DFT results

## MnTi2O4 spinel
PBEsol results
cell volume V (Z = 8): 610.9 Å³
volume per atom: 10.91 Å³

## orthorhombic MnTa2O6 (Pbcn, No. 60)
r2SCAN+U results
cell volume V: 420.1 Å³
number of formula units Z: 4
volume per atom: 11.67 Å³